{"formula": "triclinic Mg15PtHf8O32", "sg": "P1", "xc": "r2SCAN", "volume of the conventional unit cell [Å³]": 714.6, "number of atoms in the cell": 56}
{"formula": "rhombohedral MoO2F2", "sg": "R3c", "xc": "r2SCAN", "volume of the conventional unit cell (hexagonal axes) [Å³]": 1389, "number of atoms in the cell": 90}
{"formula": "trigonal CdZn5S5Se", "sg": "P3m1", "xc": "r2SCAN", "volume of the conventional unit cell [Å³]": 252.0, "number of atoms in the cell": 12, "volume per atom [Å³]": 21.00}
{"formula": "monoclinic Sc2ZnSnN4", "sg": "Pm", "xc": "PBEsol", "volume of the conventional unit cell (8 atoms) [Å³]": 110.0, "volume per atom [Å³]": 13.75}
{"formula": "orthorhombic W3MoSe4Te4", "sg": "Pmm2", "xc": "rVV10", "volume of the conventional unit cell (12 atoms) [Å³]": 290.1, "volume per atom [Å³]": 24.18}
{"formula": "cubic BaTiO3", "sg": "Pm-3m", "xc": "PBEsol", "volume of the conventional unit cell (5 atoms) [Å³]": 62.97}
{"formula": "monoclinic HfZr2S2Se2Te2", "sg": "Cm", "xc": "HSE06+D3(BJ)", "volume of the conventional unit cell [Å³]": 447.0, "number of atoms in the cell": 18}
{"formula": "MgCdZnSe2S", "sg": "P1", "xc": "PBEsol", "volume of the conventional unit cell [Å³]": 291.1, "number of formula units Z": 2}